GGA-PBE run on triclinic Ta4B2O13 (space group P-1, no. 2) finished: density = 5.66 g/cm³, energy above competing phases = 44 meV/atom, cohesive energy = 7.20 eV/atom
r2SCAN+U run on tetragonal VAcO4 (space group I41/amd, no. 141) finished: energy of formation = -3.22 eV/atom